Computed values

Task: estimate the r2SCAN+rVV10 with HSE06 band edges result for a Te-site vacancy (VTe) in Zn3BeTe4 (zinc beryllium telluride) (P-43m, No. 215) (under the most favorable growth conditions for the defect) (remark: further charges may be stable).
Answer: energy of defect formation with the Fermi level at the gap centre 2.64 eV

Task: estimate the r2SCAN result for intermetallic Ca4PdIn (C2/c, No. 15).
Answer: formation energy per atom -0.5 eV atom⁻¹

Task: estimate the PBEsol result for Ba3Mg2As4 (C2/m) (at 4.5 GPa).
Answer: lowest zone-center optical phonon frequency (negative if imaginary) 66.18 cm^-1

Q: What does r2SCAN give for GdAg3P2S8 (C2/c)?
A: The spin splitting between the valence band edges is 0.02 eV and the energy separation between the spin-up and spin-down conduction band minima is 0.07 eV.

Q: What does r2SCAN give for migration of the Ru interstitial in rutile GeO2 (2+ charge state)?
A: The migration energy (Em) parallel to [1 0 0] is 2.65 eV and the migration barrier ΔEm in all three dimensions (upper limit) is 2.76 eV.

Task: estimate the HSE06 result for La2PH2I (P-3m1, No. 164).
Answer: calculated bandgap energy 1.8 eV

Q: What does r2SCAN give for NiAs-type MnSe (P63/mmc)?
A: The bandgap pressure coefficient αP is -68.7 meV/GPa, the calculated volume deformation potential of the band gap aV is 4.79 eV, the calculated volume deformation potential of the minimum direct band gap is 2.58 eV, the logarithmic volume derivative of the magnetic moment is 0.24 and the bulk modulus is 69.7 GPa.

Task: estimate the HSE06 result for TiAg3LiSe3S (R3m, No. 160) (remark: doubtful: it includes the strain energy of another functional's geometry).
Answer: ΔE_mix vs. P-43m LiAg3TiSe4 and P-43m LiAg3TiS4 -0.452 meV atom⁻¹